Simulation summary

At the HSE06+SOC level, electrons in SrCaF4 [R-3m] shows a Seebeck coefficient S at T = 900 K and doping concentration 1e+18 cm⁻³ of -555 μV K⁻¹, a Seebeck coefficient S at T = 900 K and doping concentration 1e+19 cm⁻³ of -358 μV K⁻¹ and a Seebeck coefficient S at T = 900 K and doping concentration 1e+20 cm⁻³ of -173 μV K⁻¹.

At the HSE06+SOC level, holes in CaP7 [P21/c] shows a Seebeck coefficient S at T = 900 K and doping concentration 1e+18 cm⁻³ of 707 μV K⁻¹, a Seebeck coefficient S at T = 900 K and doping concentration 1e+19 cm⁻³ of 509 μV K⁻¹, a Seebeck coefficient S at T = 900 K and doping concentration 1e+20 cm⁻³ of 312 μV K⁻¹ and a Seebeck coefficient S at T = 900 K and doping concentration 1e+21 cm⁻³ of 124 μV K⁻¹.

According to r2SCAN+SOC, p-type conduction in CuGeSiP3 [Cm, no. 8] (remark: The undoped crystal's own electrons and holes change the coefficient by 10 μV/K or more up to 10²⁰ per cm³ at 300 K, up to 10²⁰ at 600 K and up to 10²⁰ at 900 K, and the second set's often at heavier doping and lower temperature too. Those values, of which some even have their sign reversed, hang on the overlap, and on giving electrons and holes the same relaxation time. r2SCAN can close a real gap. HSE06 gives these bands a gap of 0.37 eV) has a Seebeck coefficient S at T = 900 K and doping concentration 1e+18 cm⁻³ of -40 μV K⁻¹, a Seebeck coefficient S at T = 900 K and doping concentration 1e+19 cm⁻³ of -35 μV K⁻¹, a Seebeck coefficient S at T = 900 K and doping concentration 1e+20 cm⁻³ of 7 μV K⁻¹ and a Seebeck coefficient S at T = 900 K and doping concentration 1e+21 cm⁻³ of 54 μV K⁻¹.

According to HSE06+SOC, holes in orthorhombic GeS [Pnma] has a Seebeck coefficient S at T = 900 K and doping concentration 1e+18 cm⁻³ of 717 μV K⁻¹, a Seebeck coefficient S at T = 900 K and doping concentration 1e+19 cm⁻³ of 519 μV K⁻¹, a Seebeck coefficient S at T = 900 K and doping concentration 1e+20 cm⁻³ of 326 μV K⁻¹ and a Seebeck coefficient S at T = 900 K and doping concentration 1e+21 cm⁻³ of 158 μV K⁻¹.

According to r2SCAN+SOC, p-type conduction in ordered Mg0.5Hg0.5Te [Pmn21, no. 31] (remark: The undoped crystal's own electrons and holes change the coefficient by 10 μV/K or more up to 10¹⁸ per cm³ at 900 K, and the second set's often at heavier doping and lower temperature too. Those values hang on the gap, and on giving electrons and holes the same relaxation time. r2SCAN usually makes a gap too narrow. HSE06 gives these bands a gap of 1.14 eV) has a Seebeck coefficient S at T = 900 K and doping concentration 1e+18 cm⁻³ of 545 μV K⁻¹, a Seebeck coefficient S at T = 900 K and doping concentration 1e+19 cm⁻³ of 434 μV K⁻¹, a Seebeck coefficient S at T = 900 K and doping concentration 1e+20 cm⁻³ of 242 μV K⁻¹ and a Seebeck coefficient S at T = 900 K and doping concentration 1e+21 cm⁻³ of 81 μV K⁻¹.

At the HSE06+SOC level, electrons in Cu2MgRh4S8 [R-3m] shows a Seebeck coefficient S at T = 900 K and doping concentration 1e+18 cm⁻³ of -500 μV K⁻¹, a Seebeck coefficient S at T = 900 K and doping concentration 1e+19 cm⁻³ of -440 μV K⁻¹, a Seebeck coefficient S at T = 900 K and doping concentration 1e+20 cm⁻³ of -251 μV K⁻¹ and a Seebeck coefficient S at T = 900 K and doping concentration 1e+21 cm⁻³ of -88 μV K⁻¹.

At the r2SCAN+SOC level, free carriers (electrons) in CdSb2O6 [P-31m, no. 162] shows a Seebeck coefficient S at T = 900 K and doping concentration 1e+18 cm⁻³ of -468 μV K⁻¹, a Seebeck coefficient S at T = 900 K and doping concentration 1e+19 cm⁻³ of -274 μV K⁻¹ and a Seebeck coefficient S at T = 900 K and doping concentration 1e+20 cm⁻³ of -108 μV K⁻¹.

At the HSE06+SOC level, p-type conduction in Ge2TeS2 [Cc, no. 9] shows a Seebeck coefficient S at T = 900 K and doping concentration 1e+18 cm⁻³ of 703 μV K⁻¹, a Seebeck coefficient S at T = 900 K and doping concentration 1e+19 cm⁻³ of 505 μV K⁻¹, a Seebeck coefficient S at T = 900 K and doping concentration 1e+20 cm⁻³ of 310 μV K⁻¹ and a Seebeck coefficient S at T = 900 K and doping concentration 1e+21 cm⁻³ of 132 μV K⁻¹.